[r2SCAN+rVV10] PdCr(NH3)4O4 (space group I41/amd): energy above the convex hull = 60 meV atom⁻¹, cohesive energy = 3.79 eV per atom, density = 2.42 g/cm³
[r2SCAN] K2TiOs3O12 (space group C2): energy above the convex hull = 51 meV atom⁻¹, cohesive energy = 5.24 eV per atom, density = 5.68 g/cm³, formation energy with SOC = -1.644 eV per atom
[r2SCAN+U] MnIn2GeO6 (space group R3): energy above the convex hull = 37 meV atom⁻¹, density = 6.54 g/cm³
[r2SCAN] Rb2Li3GaO4 (space group Ibam): energy above the convex hull = 0.0 meV atom⁻¹, cohesive energy = 3.98 eV per atom, density = 4.00 g/cm³
[r2SCAN] La2ScSbO7 (space group Imma): energy above the convex hull = 0.0 meV atom⁻¹, cohesive energy = 6.31 eV per atom, density = 6.06 g/cm³, formation energy with SOC = -3.185 eV per atom
[r2SCAN] AcZnAsO (space group P4/nmm): energy above the convex hull = 0.0 meV atom⁻¹, cohesive energy = 4.75 eV per atom, density = 7.80 g/cm³, formation energy with SOC = -2.068 eV per atom
[r2SCAN] CaAg2PdF6 (space group C2/m): energy above the convex hull = 72 meV atom⁻¹, cohesive energy = 3.82 eV per atom, density = 5.42 g/cm³
[r2SCAN] gadolinium oxyhydroxide (GdO(OH)) (space group P21/m): energy above the convex hull = 0.0 meV atom⁻¹, cohesive energy = 5.79 eV per atom, density = 6.81 g/cm³